Sr2MnN3 (space group Cmce); r²SCAN; bulk over shear modulus 1.97; longitudinal sound speed 5.77 km/s; transverse sound speed 3.18 km/s; mean sound speed 3.54 km/s; Debye temperature 423 K; minimum lattice thermal conductivity 1.1 W/(m K)